Calculated properties

LDA gives Hf3NbO8 (space group P-4m2, #115) (-0.75% biaxial strain in the (001) plane) (remark: doubtful: the average over energy may be far from the value at the Fermi level itself, and can even change the other way) a density of states within about 0.4 eV of the Fermi energy of 0.303 states/eV per atom.
BEEF-vdW predicts that CoIrF6 (space group R-3, #148) has a density of states within about 0.4 eV of the Fermi energy of 0.733 states/eV per atom, a spin polarization around the Fermi energy of -56.74 % and a largest on-site spin moment of 2.795 μB.